Computed values

Na₂CuGaF₆ (space group No. 12) was studied in PBEsol+D3(BJ), where its electron band mass equals 0.75 m_0.

Within r²SCAN+U+rVV10, Rb₂MnCl₄ (space group No. 139) is found to have an electron band mass of 5.40 m_0.

Within vdW-DF-C09, ZrMo₂O₈ (space group No. 164) (-1% uniaxial deformation along [11̄00]) is found to have an electron band mass of 0.78 m_0.

C₈H₈ClNO₆ (space group No. 2) was studied in r²SCAN+rVV10, where its electron band mass equals 3.30 m_0.

FrAu₂CuTe₂ (space group No. 12) was studied in r²SCAN, where its electron band mass equals 0.25 m_0.

vacancy-ordered double perovskite Cs₂TeBr₆ (+0.75% uniaxial deformation along [001]) was studied in HSE06, where its electron band mass equals 0.48 m_0.

Sr3S2Se (space group P-3m1) was studied in LDA, where its electron band mass equals 0.36 m_0.

Sr₂SI₂ (space group No. 166) was studied in r²SCAN+D3(BJ), where its electron band mass equals 0.80 m_0.

Within MGGAC, Pb₄Hf₃O₁₀ (space group No. 139) is found to have an electron band mass of 0.41 m_0.

C₈H₁₂Cl₃N₅Os (space group No. 15) was studied in r²SCAN+rVV10, where its electron band mass equals 5.30 m_0.

Cs₂Ag₂ZrS₄ (space group No. 132) was studied in r²SCAN+rVV10, where its electron band mass equals 0.71 m_0.

CaPTe₃ (space group No. 14) was studied in r²SCAN+rVV10, where its electron band mass equals 0.86 m_0.

Within r²SCAN, Ag₂CoV₂S₆ (space group No. 12) is found to have an electron band mass of 7.30 m_0.

Within mBJ, ordered Ga₀.₂In₀.₆Al₀.₂N (space group No. 44) is found to have an electron band mass of 0.17 m_0.

Li₂SnMg₂Te₄ (space group No. 12) was studied in PBEsol, where its electron band mass equals 0.67 m_0.

Within r²SCAN+rVV10, C24H30N6O6S4 (space group P-1) is found to have an electron band mass of 6.60 m_0.